Computed values

Calculations on YAl2BN4 [P3m1] with MACE-MPA-0 (machine-learned potential) yield a unit cell volume (Z = 1) of 91.86 Å³.
With Buckingham (force field), we obtain for brookite (titania) a unit cell volume of 253.5 Å³, a number of formula units Z of 8 and a volume per atom of 10.56 Å³.
Calculations on Al3IrMg2 [R-3m] with vdW-DF-cx yield a unit cell volume (hexagonal axes, 18 atoms) of 304.6 Å³.
Calculations on Cs4Al6O11 [C2/m] with r2SCAN yield a unit cell volume (Z = 2) of 681.2 Å³.